orthorhombic nickel germanide, ε_[010] = +1.5%, uniaxial
functional: r²SCAN
remark: doubtful
energy relative to the unstrained structure: 0.846 meV per atom

monoclinic Rb3La2AuS4 (P21/m)
functional: r²SCAN
calculated density: 4.38 g/cm³
E_hull (compound itself excluded from the hull): 24 meV per atom
E_coh: 4.31 eV/atom